Calculated properties

1. tetragonal ZnTaN₂ [P4/mmm]: r²SCAN unit cell volume (Z = 1) 41.02 Å³
2. rhombohedral ScCrI₆ [R3]: r²SCAN+rVV10 unit cell volume (hexagonal axes, Z = 3) 865.9 Å³